Crystal	Space group	Case	Method	Remark	Result
GeSn9	R3m	under biaxial strain of +1.5% in the (0001) plane	r²SCAN	-	lowest Γ-point phonon frequency excluding acoustic modes (imaginary reported as negative) 27.79 1/cm
GaCr3HfSe8	R3m	-	r²SCAN	-	net spin moment 0.00 Bohr magnetons per atom
Ba9Ge4O	I4/m	-	r²SCAN	-	wavenumber of the highest-lying longitudinal polar phonon 238 1/cm
GaAlSe2	Pnma	-	r²SCAN	-	ρ_calc 4.290 g/cm³; average nearest-neighbor distance 2.496 Å; lattice parameter a 6.364 Å; unit-cell edge length b 3.875 Å; c-axis length 15.99 Å; average Se-site bond length (first coordination sphere) 2.532 Å
chromium(II) iodide	C2/m	-	r2SCAN+U+rVV10	-	size of the I NMR quadrupolar coupling CQ 317 MHz; max. NQR freq. (I) 93.0 MHz
W2VS4Se2	P3m1	ferromagnetic (10-10) planes stacked antiferromagnetically	rev-vdW-DF2	-	density of states within about 0.4 eV of the Fermi energy 0.289 states/eV per atom; highest spin magnetic moment among all atomic sites 0.000 μB; total energy referenced to the ferromagnetically initialised calculation 28.66 meV per V atom
I4_1/amd titanium dioxide (112)/F-43m gallium arsenide (110) interface	-	-	r2SCAN+rVV10 with HSE06 band edges	-	ΔEv (TiO2 relative to GaAs) -3.42 eV; ΔEc (TiO2 relative to GaAs) -1.13 eV
Sr5Bi3O	I4/mcm	-	r2SCAN+rVV10	-	calculated minimum direct band gap 0.10 eV; calculated electronic band gap Eg with SOC included 0.00 eV
Y4ScTe5	I4/mmm	-	r2SCAN+rVV10	-	ratio of absorption cross-section to particle volume for a small sphere suspended in water at wavelengths of 400 to 700 nm 20 μm²/μm³; ratio of absorption cross-section to particle volume for a small sphere suspended in water at wavelengths of 700 to 1350 nm 14 μm²/μm³
Cu2HgSiSeS3	Cm	T = 300 K	r²SCAN	-	κ_lat (a axis) 1.6 W/m-K; lattice thermal conductivity κl in the b direction 1.4 W/m-K; κL along c 1.1 W/m-K
nickel aluminate	Imma	-	r2SCAN+U	-	n-type DOS effective mass 6.4 m₀; conduction-band effective DOS at 300 K 4.1e+20 cm⁻³; separation between the lowest conduction band and the next one of the same spin 0.00 eV; effective mass of a hole (m*h) 2.3 m₀; valence band DOS mass 5.0 m₀; valence band effective density of states Nv at 300 K 2.8e+20 cm⁻³
LiLaHf2N4	Cmcm	-	r2SCAN+SOC	-	SOC-induced valence-band spin splitting 0.00 meV; coefficient α of the SOC-induced valence-band spin splitting 0.00 eV Å; conduction-electron spin splitting 0.00 meV; k-linear conduction-band spin-splitting coefficient 0.00 eV Å
Rb2PbCuF6	I4/m	-	r2SCAN+U	-	n(Rb 4p) per atom summed over filled states 6.0; barycentre of the filled part of the Rb 4p band referenced to the valence band edge Ev -9.29 eV; n(Pb 6s) per atom summed over filled states 1.8; barycentre of the filled part of the Pb 6s band referenced to the valence band edge Ev -5.25 eV; n(Pb 6p) per atom summed over filled states 0.7; barycentre of the filled part of the Pb 6p band referenced to the valence band edge Ev -4.27 eV
Sr3Cu3(PO4)4	P2_1/c	inner-shell 3d5/2 electrons of Sr atoms	HSE06	-	binding energy below the valence band edge 129.86 eV
ScZrPt4Ga2	P-6m2	-	r²SCAN	-	bulk modulus B 177 GPa
C substituting for Si at the WSi2(110)/Si(001) interface	-	1.12·10¹⁴ at./cm²	HSE06	another sort of site lies lower; an idealized interface; the same calculation in r2SCAN failed its lab check	interface segregation energy E_seg with respect to bulk Si -0.75 eV; impurity segregation energy (interface minus bulk WSi2) -3.12 eV; E(impurity in WSi2) − E(impurity in Si) 2.36 eV; change in n-type Schottky barrier height (doped − undoped) -0.06 eV